Calculated properties

compound  space group  case  theory  remark  result
AlO(NO3)  Pbca  -  r²SCAN+rVV10  -  total magnetic moment per atom 0.00 Bohr magnetons per atom
Ca₂Al₂O₅  Fmmm, orthorhombic  V_Ca  HSE06 hybrid DFT  -  charge-state transition level (−1/−2) referenced to the VBM 0.74 eV; charge-state transition level (−1/−2) under the CBM 4.42 eV
BaCo2P2  P3221  -  r2SCAN meta-GGA  -  energy above hull (E_hull) 236 meV per atom; atomization energy per atom 4.28 eV atom⁻¹; crystal density 6.04 g/cm^3
Nb₄AuC₂Se  P-6m2, hexagonal  -  r2SCAN meta-GGA  -  colour parameter L* 77; CIE a* 2; CIELAB b* 1; C* value in CIELAB color space 2
MnGe₂Se₄  Pnma, orthorhombic  (011) surface  r2SCAN meta-GGA  -  specific surface energy 0.30 J m⁻²
Fr₂CdZn₃F₁₂  R-3m, rhombohedral  -  r2SCAN meta-GGA  -  Zn-projected spin moment magnitude from a calculation with spin-orbit coupling 0.21 μB; total spin magnetization with SOC 1.99 μB per formula unit
PbGe₄SSe₄  R3m, rhombohedral  -  r2SCAN meta-GGA  without LO-TO splitting  maximum zone-center phonon frequency (no LO-TO splitting) 243 cm^-1
LiGaHfCl₆  P-31c, trigonal  -  r²SCAN+rVV10  -  Hf–Cl nearest-neighbor distance 2.46 Å; Li–Cl nearest-neighbor distance 2.54 Å; Ga–Cl nearest-neighbor distance 2.95 Å
Co₃MoN₄  I-42m, tetragonal  -  r2SCAN meta-GGA  -  compression modulus 127 GPa
Si3C4  C2/m  +4.5% shear strain between [100] and [010]  GLLB-SC  -  calculated min. direct gap 1.958 eV
MgAg₂Al₂  C2/m, monoclinic  pressure: 1.5 GPa  r2SCAN meta-GGA  -  softest optical mode frequency at q = 0 (negative if unstable) 69.10 cm^-1
Ta₂Cu  I4/mcm, tetragonal  (211) surface  the study of adsorption in HSE06+D4 (starting from r²SCAN's structures)  -  HSE06-D4 Ead of H -1.12 eV
Si₃₆C₂₉N₃₅ glass (2.756 g/cm3)  -  -  r²SCAN+rVV10  a learned potential made the glass; this method failed its lab check; its conductivities tend to be low  Allen–Feldman thermal conductivity κAF at T = 100 K 0.485 W/m·K; Allen–Feldman thermal conductivity κAF at T = 150 K 0.791 W/m·K; Allen–Feldman thermal conductivity κAF at T = 200 K 1.03 W/m·K; Allen–Feldman thermal conductivity κAF at T = 250 K 1.20 W/m·K; Allen–Feldman thermal conductivity κAF at T = 400 K 1.48 W/m·K; Allen–Feldman thermal conductivity κAF at T = 500 K 1.57 W/m·K
Cd₄SiS₆  Cc, monoclinic  -  r²SCAN shifted to the HSE06 gap  -  calculated blueshift of the absorption onset from the bandgap 0.24 eV; direct absorption onset at α = 10 μm⁻¹ 4.07 eV; α_dir(589 nm) 0.00 per μm; ideal solar cell efficiency for a 0.5 μm thick absorber with direct absorption only 7.5 %
TlBi₂Cl₇  P-1, triclinic  -  r²SCAN and r²SCAN+rVV10  -  maximum polar-mode LO frequency ωLO 284 cm^-1
27.1Al₂O₃·54.2ZrO₂·11.8Ga₂O₃·6.9TiO₂ glass  -  -  r²SCAN+rVV10  a learned potential made the glass  volumetric mass density 4.55 g/cm^3
Rb₂NaAl₆F₂₁  C2, monoclinic  Nd_Na  HSE06 hybrid DFT  further charges may be stable; By its imaginary polar vibration the perfect crystal would distort at 0 K, and these numbers are for the undistorted form; 4f levels left out  charge-state transition level (+2/+1) referenced to the VBM 7.73 eV; charge-state transition level (+2/+1) under the CBM 1.83 eV
ScTiSb  P4/nmm, tetragonal  -  r2SCAN meta-GGA  -  Ti–Sb nearest-neighbor distance 2.87 Å; shortest Ti–Ti distance 2.87 Å; Sc–Sb nearest-neighbor distance 2.94 Å
KLu₅S₈  C2/m, monoclinic  -  r²SCAN+rVV10  -  effective electron mass in the b direction 0.26 m0; me* (31° from c*) 1.1 m0; electron mass 9° off the [10−1] direction 1.8 m0
Nd2MoTe3O12  Pnma  -  HSE06 hybrid DFT  4f levels left out  calculated E_gap 4.18 eV
LuY₇O₁₂  I2₁2₁2₁, orthorhombic  -  r2SCAN meta-GGA  -  largest squared electromechanical coupling factor for thickness-shear vibration 0.0 %; maximum effective transverse piezoelectric coefficient e31,f 0.02 C/m²; energy harvesting figure of merit in the optimum orientation 0 GPa
CsTb₅S₈  C2/m, monoclinic  -  r²SCAN+rVV10  -  electron band mass 0.66 m0
Cs2Se5  C2/m  -  revTPSS  doubtful  harmonic mean of the directional hole effective masses 0.551 m0
rhombohedral La₂NiMnO₆  -  (11-20) surface, terminated by O over O and O  r²SCAN+U  -  specific surface energy 1.36 J m⁻²
Nb2NiSe4S2  C2/m  -  r²SCAN+rVV10  -  elastic tensor component C11 40.0 GPa; elastic tensor component C12 12.6 GPa; elastic tensor component C13 17.0 GPa; elastic tensor component C22 154 GPa; elastic tensor component C23 31.5 GPa; elastic tensor component C33 151 GPa
BaCuFeO3  P2/c  -  r²SCAN+U  -  maximum magnetic moment on an individual atom 3.87 μB; μ0M 0.00 T; energy change from FM to the most stable non-FM ordering -72.3 meV per magnetic atom
Ca₂Au₂Al  C2/m, monoclinic  -  r2SCAN meta-GGA  -  real part of the dielectric constant at a wavelength of 633 nm -10; imaginary part of the dielectric function at 633 nm 12
Sc2TiInN  P4/mmm  -  r2SCAN meta-GGA  -  mean Bader charge on scandium atoms 1.48 e; mean Bader charge on titanium atoms 1.11 e; mean Bader charge on indium atoms -2.01 e; mean Bader charge on nitrogen atoms -2.06 e
CoNiSi  Pnma  -  r2SCAN meta-GGA  -  number of 3d electrons per cobalt atom in filled states 7.9; DOS-weighted average of E − EF over occupied Co 3d states -2.38 eV; number of 3d electrons per nickel atom in filled states 8.9; DOS-weighted average of E − EF over occupied Ni 3d states -2.70 eV; number of 3p electrons per silicon atom in filled states 3.1; DOS-weighted average of E − EF over occupied Si 3p states -5.07 eV
V₄Cr₃  R-3m, rhombohedral  -  r2SCAN meta-GGA  The state that began with all its spins parallel has lost its moments, and lies 16 meV per spin above this order in r2SCAN, which is far less than parallel spins do in the model. So its spins don't follow the model, and none of these values can be relied on  mean-field ordering temperature 1570 K; Weiss temperature θW -1990 K; maximum spin wave speed c_max 57 km s⁻¹
WAl₅  R-3c, rhombohedral  -  r2SCAN meta-GGA  -  D(EF) with spin-orbit interaction 0.23 per eV per atom; atomization energy per atom with SOC 4.42 eV atom⁻¹
Ba₃YScS₆  R-3c, rhombohedral  at T = 600 K  r²SCAN+rVV10  -  frequency at 50% cumulative lattice thermal conductivity for 100 nm grains 50 cm^-1; frequency at 90% cumulative lattice thermal conductivity for 100 nm grains 199 cm^-1